Computed values

Calculations on cubic SrCu2Ni2F12 (Pn-3, No. 201) with r2SCAN+U yield a shear modulus G of 48 GPa and a tensile modulus of 107 GPa.
With r2SCAN+rVV10, we obtain for trigonal BaAlPbH (P3m1, No. 156) a shear modulus G of 32.7 GPa, a tensile modulus of 77.4 GPa, a Poisson's coefficient ν of 0.18, a D_calc of 6.24 g/cm^3, a bulk modulus −V(∂P/∂V) of 39.1 GPa and a universal anisotropy of 1.0.
With r2SCAN+rVV10, we obtain for TeSO4 (Cc) a shear modulus G of 22 GPa and a tensile modulus of 54 GPa.
Calculations on monoclinic Co3AlSi5 (C2/c, No. 15) with r²SCAN yield a shear modulus G of 63 GPa and a tensile modulus of 169 GPa.
With r²SCAN, we obtain for orthorhombic YFe6Ga6 (Immm, No. 71) a shear modulus G of 71.4 GPa, a tensile modulus of 180 GPa, a Poisson's coefficient ν of 0.26, a D_calc of 7.57 g/cm^3, a bulk modulus −V(∂P/∂V) of 127 GPa and a universal anisotropy of 0.36.
With r²SCAN, we obtain for hexagonal LaNi5Sn (P6_3/mmc, No. 194) a shear modulus G of 47.0 GPa, a tensile modulus of 127 GPa, a Poisson's coefficient ν of 0.35, a D_calc of 8.86 g/cm^3, a bulk modulus −V(∂P/∂V) of 139 GPa and a universal anisotropy of 0.62.
Calculations on hexagonal Ti3NiIr2Ga3 (P-62m, No. 189) with r²SCAN yield a shear modulus G of 96.5 GPa, a tensile modulus of 247 GPa, a Poisson's coefficient ν of 0.28, a D_calc of 10.1 g/cm^3, a bulk modulus −V(∂P/∂V) of 188 GPa and a universal anisotropy of 0.04.
With r²SCAN, we obtain for orthorhombic KZnGa2P3 (Ama2, No. 40) a shear modulus G of 27 GPa and a tensile modulus of 70 GPa.
Calculations on Sr2Au4Ga3Si (P-4m2) with r²SCAN yield a shear modulus G of 28.2 GPa, a tensile modulus of 75.9 GPa, a Poisson's coefficient ν of 0.34, a D_calc of 9.47 g/cm^3, a bulk modulus −V(∂P/∂V) of 79.7 GPa and a universal anisotropy of 0.50.
Calculations on Cu6ZnSi (Fm-3m) with r²SCAN yield a shear modulus G of 39 GPa and a tensile modulus of 108 GPa.
Calculations on tetragonal Ti2MnIr2ZnAl2 (P-4m2, No. 115) with r²SCAN yield a shear modulus G of 108 GPa, a tensile modulus of 275 GPa, a Poisson's coefficient ν of 0.27, a D_calc of 9.83 g/cm^3, a bulk modulus −V(∂P/∂V) of 203 GPa and a universal anisotropy of 0.40.
Calculations on tetragonal Ta2FeRh9 (P4/mmm, No. 123) with r²SCAN yield a shear modulus G of 149 GPa, a tensile modulus of 378 GPa, a Poisson's coefficient ν of 0.27, a D_calc of 13.2 g/cm^3, a bulk modulus −V(∂P/∂V) of 269 GPa and a universal anisotropy of 0.39.
With r2SCAN+rVV10, we obtain for Bi2Sb2Te3 (R-3m) a shear modulus G of 20.7 GPa, a tensile modulus of 51.9 GPa, a Poisson's coefficient ν of 0.26, a D_calc of 7.42 g/cm^3, a bulk modulus −V(∂P/∂V) of 33.2 GPa and a universal anisotropy of 2.5.
Calculations on tetragonal ordered SrNi2Sb0.5As1.5 (P-4m2, No. 115) with r²SCAN yield a shear modulus G of 42.1 GPa, a tensile modulus of 110 GPa, a Poisson's coefficient ν of 0.31, a D_calc of 6.96 g/cm^3, a bulk modulus −V(∂P/∂V) of 96.2 GPa and a universal anisotropy of 0.07.
With r²SCAN, we obtain for hexagonal EuCuAs (P6_3/mmc, No. 194) a shear modulus G of 48.0 GPa, a tensile modulus of 117 GPa, a Poisson's coefficient ν of 0.22, a D_calc of 7.64 g/cm^3, a bulk modulus −V(∂P/∂V) of 67.5 GPa and a universal anisotropy of 0.29.
With r²SCAN, we obtain for tetragonal MgMnPd (P4/nmm, No. 129) a shear modulus G of 39 GPa and a tensile modulus of 101 GPa.
With r²SCAN, we obtain for cubic Ti4As3 (I-43d, No. 220) a shear modulus G of 77.4 GPa, a tensile modulus of 196 GPa, a Poisson's coefficient ν of 0.27, a D_calc of 6.15 g/cm^3, a bulk modulus −V(∂P/∂V) of 141 GPa and a universal anisotropy of 0.26.
Calculations on hexagonal Zr3CoAl3Si2 (P-62m, No. 189) with r²SCAN yield a shear modulus G of 83.7 GPa, a tensile modulus of 208 GPa, a Poisson's coefficient ν of 0.24, a D_calc of 5.27 g/cm^3, a bulk modulus −V(∂P/∂V) of 136 GPa and a universal anisotropy of 0.44.
With r²SCAN, we obtain for tetragonal Cu4MnS5 (I-4, No. 82) a shear modulus G of 17.6 GPa, a tensile modulus of 49.1 GPa, a Poisson's coefficient ν of 0.40, a D_calc of 4.40 g/cm^3, a bulk modulus −V(∂P/∂V) of 80.1 GPa and a universal anisotropy of 1.3.
With r2SCAN+rVV10, we obtain for triclinic Nb2SiTe4 (P-1, No. 2) a shear modulus G of 27.8 GPa, a tensile modulus of 68.0 GPa, a Poisson's coefficient ν of 0.22, a D_calc of 6.65 g/cm^3, a bulk modulus −V(∂P/∂V) of 30.4 GPa and a universal anisotropy of 5.4.
Calculations on orthorhombic YCuAg2 (Cmcm, No. 63) with r²SCAN yield a shear modulus G of 34.5 GPa, a tensile modulus of 92.3 GPa, a Poisson's coefficient ν of 0.34, a D_calc of 8.10 g/cm^3, a bulk modulus −V(∂P/∂V) of 94.0 GPa and a universal anisotropy of 0.37.
Calculations on orthorhombic CaSc2SiN4 (Cmcm, No. 63) with r²SCAN yield a shear modulus G of 117 GPa, a tensile modulus of 287 GPa, a Poisson's coefficient ν of 0.23, a D_calc of 3.76 g/cm^3, a bulk modulus −V(∂P/∂V) of 174 GPa and a universal anisotropy of 0.34.
With GGA-PBEsol, we obtain for cubic Pd6AuZn (Fm-3m, No. 225) a shear modulus G of 56 GPa and a tensile modulus of 154 GPa.
With r²SCAN, we obtain for YZrAl2 (Pmmm) a shear modulus G of 47.7 GPa, a tensile modulus of 120 GPa, a Poisson's coefficient ν of 0.25, a D_calc of 4.58 g/cm^3, a bulk modulus −V(∂P/∂V) of 80.1 GPa and a universal anisotropy of 1.6.